DFT results

With r²SCAN, we obtain for chlorosodalite (Al₃Na₄Si₃O₁₂Cl) a net moment of 0.00 μB/formula unit. Calculations on Ca₃Ba₅Te₈ (R3̄m, rhombohedral) with r2SCAN+rVV10 yield a net moment of 0.00 μB/formula unit. With HSEsol, we obtain for In₁₅AuBa₂₄P₃₂ (P1, triclinic) a net moment of 0.00 μB/formula unit. Calculations on Co₅Sc₂P₃ (Cmc2₁, orthorhombic) with r²SCAN yield a net moment of 2.94 μB/formula unit. With GGA-PBEsol, we obtain for LiAsCr₄O₈ (I4̄m2, tetragonal) a net moment of 0.00 μB/formula unit. With r²SCAN, we obtain for BaAc4NiS4 (Pmmn) a net moment of 0.00 μB/formula unit. With r2SCAN+U, we obtain for AgCrF4 (Fdd2) a net moment of 0.00 μB/formula unit. With r²SCAN, we obtain for Y₂O₂Te (yttrium oxytelluride) (I4/mmm, tetragonal) a net moment of 0.00 μB/formula unit. With r²SCAN, we obtain for TaSn₂GaO₈ (P2, monoclinic) a net moment of 0.00 μB/formula unit. Calculations on AlN (R-3) with r²SCAN yield a net moment of 0.00 μB/formula unit. With r²SCAN, we obtain for TiYSiH (P4/nmm, tetragonal) (remark: the magnetic order is undecided) a net moment of 0.00 μB/formula unit. With r²SCAN, we obtain for TaFeP (Pnma) a net moment of 0.00 μB/formula unit. Calculations on VMn2Zn (P4/mmm) with r²SCAN yield a net moment of 0.00 μB/formula unit. Calculations on V₂TiS₄Se₂ (P3̄m1, trigonal) with vdW-DF (remark: another spin order may be lower) yield a net moment of 2.06 μB/formula unit. Calculations on V₄TiMgO₉ (P3̄, trigonal) with HSE (remark: the magnetic order is undecided) yield a net moment of 0.00 μB/formula unit. Calculations on CoIr₃ (Imm2, orthorhombic) with BEEF-vdW yield a net moment of 2.68 μB/formula unit. Calculations on Pd₅Ti (Cmmm, orthorhombic) with r²SCAN yield a net moment of 0.00 μB/formula unit. With r2SCANh, we obtain for Ag2HgGeSe3S (Cm) a net moment of 0.00 μB/formula unit. Calculations on Ti₅Fe₁₁O₂₄ (P1, triclinic) with r2SCAN+U yield a net moment of 20.0 μB/formula unit. With r²SCAN, we obtain for Al₄Fe₅Mn (Pmmm, orthorhombic) a net moment of 0.00 μB/formula unit. With GGA-PBEsol, we obtain for SnVO₄ (Pmc2₁, orthorhombic) (remark: another spin order may be lower) a net moment of 1.00 μB/formula unit. Calculations on PdNiFrF₅ (Imma, orthorhombic) with r2SCAN+U yield a net moment of 0.00 μB/formula unit. Calculations on AuPd (Pmma, orthorhombic) with r²SCAN yield a net moment of 0.00 μB/formula unit. Calculations on VTiO₄ (I4₁md, tetragonal) with MGGAC yield a net moment of 1.00 μB/formula unit. Calculations on AgCoP (F-43m) with HSE (remark: another spin order may be lower) yield a net moment of 2.06 μB/formula unit. With r²SCAN, we obtain for Ir₂LaGe₂ (P4/nmm, tetragonal) a net moment of 0.00 μB/formula unit. Calculations on NiNb₃O₈ (Cm, monoclinic) with HSE (remark: another spin order may be lower) yield a net moment of 2.00 μB/formula unit. With r²SCAN, we obtain for Ra₃SiO₅ (P4̄3m, cubic) a net moment of 0.00 μB/formula unit. With r²SCAN, we obtain for Hf₂N₂Te (C2/c, monoclinic) a net moment of 0.00 μB/formula unit. With r2SCAN+rVV10, we obtain for Sb₂SeS₂ (Cm, monoclinic) a net moment of 0.00 μB/formula unit. With GGA-PBE, we obtain for SnGaCo₄Nb₂ (R3̄m, rhombohedral) a net moment of 4.38 μB/formula unit. With r²SCAN, we obtain for SnSi₃ (P2/m, monoclinic) a net moment of 0.00 μB/formula unit.